Calculated properties

| Crystal | Space group | Method | Result |
|---|---|---|---|
| AmCu3S3 | P-31m | r²SCAN | absolute value of eQV_zz/h at the sulfur nucleus 1.94 MHz; highest NQR transition frequency for S 0.974 MHz |
| Sn4Cu2La3 | C2/m | r²SCAN | NN Cu–Sn separation 2.63 Å; NN La–Cu separation 3.13 Å; NN La–Sn separation 3.29 Å |